Calculated properties

Compound & Space group & Theory & Conventional cell volume (24 atoms) [Å³] & Volume per atom [Å³] \\
\hline
LuKF₄ & #63 & r2SCAN & 441.6 & 18.40 \\